Calculated properties

SrPdMg (space group P$\bar{6}$m2, #187) by BLYP => volume of the conventional unit cell (3 atoms) 85.58 Å³, volume per atom 28.53 Å³
beta-Zr (space group Im$\bar{3}$m, #229) by r2SCAN meta-GGA => volume of the conventional unit cell (2 atoms) 45.76 Å³